Simulation summary

Calculations on Ru2Ir3 (C2/c) with DFT-r2SCAN yield a unit cell volume (20 atoms) of 278.6 Å³. With DFT-PBEsol, we obtain for monoclinic As2 Sc4 Se3 (C2/m, no. 12) a volume of the unit cell of 399.2 Å³ and a number of formula units Z of 2. Calculations on tetragonal Be1 Cu2 Pb1 Te4 (I-4, no. 82) with DFT-r2SCAN yield a unit cell volume (Z = 2) of 445.9 Å³ and a volume per atom of 27.87 Å³. Calculations on Au2Zn3 (P-3m1) with r2SCAN+rVV10 yield a cell volume V of 84.60 Å³ and a number of atoms in the cell of 5.